Nd₃CuSiS₇ (P6₃, no. 173) was studied in r2SCAN meta-GGA, where its constant-volume heat capacity at 50 K equals 70 J/(mol K), its constant-volume heat capacity at 100 K equals 157 J/(mol K), its constant-volume heat capacity at 200 K equals 239 J/(mol K), its constant-volume heat capacity at 298 K equals 268 J/(mol K), its constant-volume heat capacity at 600 K equals 290 J/(mol K) and its constant-volume heat capacity at 1000 K equals 296 J/(mol K).
Within r2SCAN meta-GGA, LaSc₂Rh (Pnma, no. 62) is found to have a distance to the convex hull of 67 meV atom⁻¹, a cohesion energy of 4.84 eV atom⁻¹, a Fermi-level density of states of 0.80 per eV per atom, a bare Sommerfeld coefficient of 7.48 mJ/(mol K²) and a density ρ of 5.59 g/cc.
Within r2SCAN meta-GGA, amorphous Mo₅₂Si₂₂Ta₂₆ (remark: a learned potential made the glass) is found to have a phonon entropy at 300 K of 3.80 k_B per atom and an energy of zero-point motion of 36.0 meV atom⁻¹.
Within r2SCAN meta-GGA, TlYbS2 (R-3m) is found to have a vibrational contribution to the entropy at 50 K of 33.6 J/(mol K), a vibrational contribution to the entropy at 100 K of 72.8 J/(mol K), a vibrational contribution to the entropy at 200 K of 129.2 J/(mol K), a vibrational contribution to the entropy at 298 K of 166.4 J/(mol K), a vibrational contribution to the entropy at 600 K of 234.4 J/(mol K) and a vibrational contribution to the entropy at 1000 K of 285.2 J/(mol K).
Within r2SCAN meta-GGA, YNiAs (P6₃/mmc, no. 194) is found to have a distance to the convex hull of 39 meV atom⁻¹, a cohesion energy of 5.05 eV atom⁻¹, a Fermi-level density of states of 0.39 per eV per atom, a bare Sommerfeld coefficient of 2.73 mJ/(mol K²) and a density ρ of 6.79 g/cc.
Y3MgRh4 (R-3m) was studied in r2SCAN meta-GGA, where its distance to the convex hull equals 0.0 meV atom⁻¹, its cohesion energy equals 5.28 eV atom⁻¹, its Fermi-level density of states equals 0.34 per eV per atom, its bare Sommerfeld coefficient equals 6.48 mJ/(mol K²) and its density ρ equals 7.80 g/cc.
Within r2SCAN meta-GGA, LaCuAl (Pnma) is found to have a distance to the convex hull of 1 meV atom⁻¹, a cohesion energy of 4.19 eV atom⁻¹, a Fermi-level density of states of 0.62 per eV per atom, a bare Sommerfeld coefficient of 4.41 mJ/(mol K²) and a density ρ of 6.05 g/cc.
Within PBEsol+DMFT, spinel MgTi₂O₄ (-2.4% uniaxial strain parallel to [111]) is found to have a Sommerfeld coefficient γ of 23.681 mJ/(mol K²).
Within r2SCAN, harmonic, SiO2 (R32) (element: O) is found to have a r2SCAN ratio of the top to the bottom of the first phonon gap (1 if gapless) of 1.04, a ZPVE (r²SCAN) of 105.7 meV atom⁻¹, a harmonic vibrational entropy at 298 K from r2SCAN of 42.0 J/(mol K), a mean vibration frequency of oxygen atoms with the r²SCAN meta-GGA of 549 cm⁻¹ and an O-sublattice mean force constant at the r2SCAN level of 417 N/m. Experiment gives SiO2 (alpha, P3121) a standard entropy of 41.84 J/(mol K) (298 K).
Ga3Ge (P4/mmm) was studied in r2SCAN meta-GGA, where its distance to the convex hull equals 251 meV atom⁻¹, its cohesion energy equals 2.85 eV atom⁻¹, its Fermi-level density of states equals 0.39 per eV per atom, its bare Sommerfeld coefficient equals 3.64 mJ/(mol K²) and its density ρ equals 6.39 g/cc.
Within r2SCAN meta-GGA, Ag₃SiCl₂F₆ (C2/m, no. 12) is found to have a distance to the convex hull of 0.0 meV atom⁻¹, a cohesion energy of 3.75 eV atom⁻¹, a Fermi-level density of states of 0.31 per eV per atom, a bare Sommerfeld coefficient of 8.6 mJ/(mol K²) and a density ρ of 4.87 g/cc.
V₃Sb₂S₆ (P6₃/mcm, no. 193) was studied in r2SCAN meta-GGA, where its vibrational contribution to the entropy at 50 K equals 30 J/(mol K), its vibrational contribution to the entropy at 100 K equals 87 J/(mol K), its vibrational contribution to the entropy at 200 K equals 201 J/(mol K), its vibrational contribution to the entropy at 298 K equals 290 J/(mol K), its vibrational contribution to the entropy at 600 K equals 469 J/(mol K) and its vibrational contribution to the entropy at 1000 K equals 606 J/(mol K).